At the DFT-r2SCAN level, Sr3Ag4Zn4 (Immm) shows a n(Ag 4d) per atom summed over filled states of 9.9, a mean energy of the filled silver 4d states measured from the Fermi level of -5.16 eV, a n(Zn 3d) per atom summed over filled states of 10 and a mean energy of the filled zinc 3d states measured from the Fermi level of -7.49 eV.
At the r2SCAN+rVV10 level, CaCuScTe3 (Cmcm, No. 63) shows a n(Te 5p) per atom summed over filled states of 4.9 and an occupied Te 5p band center relative to the valence band maximum of -3.07 eV.
According to DFT-r2SCAN, Ce2CrIrP2O2 (P-4m2) has a n(Ce 5d) per atom summed over filled states of 1.6, a mean energy of the filled cerium 5d states measured from the Fermi level of -4.67 eV, a n(Ce 4f) per atom summed over filled states of 1.1, a mean energy of the filled cerium 4f states measured from the Fermi level of -1.19 eV, a n(Cr 3d) per atom summed over filled states of 5.1 and a mean energy of the filled chromium 3d states measured from the Fermi level of -2.51 eV.
According to DFT-r2SCAN, CaIrGa3Al (Pmma, No. 51) has a n(Al 3p) per atom summed over filled states of 2.1 and a mean energy of the filled aluminum 3p states measured from the Fermi level of -3.80 eV.
At the DFT-r2SCAN level, CmHP4O12 (P-1, No. 2) shows a n(P 3p) per atom summed over filled states of 1.1, an occupied P 3p band center relative to the valence band maximum of -6.39 eV, a n(O 2p) per atom summed over filled states of 4.9 and an occupied O 2p band center relative to the valence band maximum of -3.65 eV.
According to r2SCAN+U, Cu3Mn4ThO12 (Im-3) has a n(Th 5f) per atom summed over filled states of 0.6, a mean energy of the filled thorium 5f states measured from the Fermi level of -3.60 eV, a n(O 2p) per atom summed over filled states of 5.0 and a mean energy of the filled oxygen 2p states measured from the Fermi level of -4.20 eV.
At the r2SCAN+U+rVV10 level, CsSrTiI6 (P1, No. 1) shows a n(Cs 5p) per atom summed over filled states of 6.0, an occupied Cs 5p band center relative to the valence band maximum of -7.59 eV, a n(Ti 3d) per atom summed over filled states of 2.5, an occupied Ti 3d band center relative to the valence band maximum of -1.65 eV, a n(I 5p) per atom summed over filled states of 5.5 and an occupied I 5p band center relative to the valence band maximum of -1.74 eV.
According to DFT-r2SCAN, Mg4IrBi (C2/c) has a n(Ir 5d) per atom summed over filled states of 8.8, a mean energy of the filled iridium 5d states measured from the Fermi level of -2.34 eV, a n(Bi 6s) per atom summed over filled states of 1.9, a mean energy of the filled bismuth 6s states measured from the Fermi level of -11.26 eV, a n(Bi 6p) per atom summed over filled states of 4.8 and a mean energy of the filled bismuth 6p states measured from the Fermi level of -2.73 eV.
At the r2SCAN+U level, Ba3Mn2Ge4O14 (C2) shows a n(Ba 5p) per atom summed over filled states of 5.9, an occupied Ba 5p band center relative to the valence band maximum of -11.17 eV, a n(Mn 3d) per atom summed over filled states of 4.9, an occupied Mn 3d band center relative to the valence band maximum of -3.26 eV, a n(Ge 4s) per atom summed over filled states of 0.5 and an occupied Ge 4s band center relative to the valence band maximum of -8.14 eV.
According to r2SCAN+rVV10, LiTl2CmCl6 (P-1) has a n(Tl 6s) per atom summed over filled states of 2.0, an occupied Tl 6s band center relative to the valence band maximum of -2.77 eV, a n(Tl 6p) per atom summed over filled states of 0.6, a number of electrons in occupied 6d states per curium atom of 1.7, a number of electrons in occupied 5f states per curium atom of 7.1 and a centroid of the occupied Cm 5f PDOS (VBM set to zero) of -1.15 eV.
At the r2SCAN+rVV10 level, Au(NO2)(NO3)4 (P21/c, No. 14) shows a n(Au 5d) per atom summed over filled states of 8.9, an occupied Au 5d band center relative to the valence band maximum of -3.30 eV, a n(N 2p) per atom summed over filled states of 1.9, an occupied N 2p band center relative to the valence band maximum of -8.41 eV, a n(O 2p) per atom summed over filled states of 4.3 and an occupied O 2p band center relative to the valence band maximum of -3.66 eV.
At the DFT-r2SCAN level, Zr2InN (P63/mmc, No. 194) shows a n(Zr 4d) per atom summed over filled states of 2.8, a mean energy of the filled zirconium 4d states measured from the Fermi level of -2.76 eV, a n(In 5s) per atom summed over filled states of 1.1, a mean energy of the filled indium 5s states measured from the Fermi level of -5.69 eV, a n(In 5p) per atom summed over filled states of 2.2 and a mean energy of the filled indium 5p states measured from the Fermi level of -2.75 eV.